Calculations on TlCuO (C2/c) with r2SCAN+U, harmonic yield a softest zone-centre optic mode frequency (r²SCAN+U, negative when imaginary) of 20 cm-1, a r2SCAN+U maximum zone-center phonon frequency without the nonanalytic correction of 608 cm-1, a lowest vibrational frequency among modes that double the unit cell (r2SCAN with Hubbard U, negative for an unstable mode) of 10 cm-1, a largest imaginary phonon frequency (r2SCAN+U, reported as negative, 0 if none) of 0 cm-1, a maximum phonon frequency ω_max calculated with r²SCAN+U of 614 cm-1 and a mean phonon wavenumber at the r²SCAN+U level of 198 cm-1.
Calculations on Magnéli phase V₆O₁₁ with harmonic phonons (r2SCAN+U, with PBEsol+U's Born charges) yield a softest zone-centre optic mode frequency (r²SCAN+U, negative when imaginary) of 122 cm-1, a r2SCAN+U maximum zone-center phonon frequency without the nonanalytic correction of 757 cm-1, a lowest vibrational frequency among modes that double the unit cell (r2SCAN with Hubbard U, negative for an unstable mode) of 71 cm-1, a largest imaginary phonon frequency (r2SCAN+U, reported as negative, 0 if none) of 0 cm-1, a maximum phonon frequency ω_max calculated with r²SCAN+U of 780 cm-1 and a mean phonon wavenumber at the r²SCAN+U level of 390 cm-1.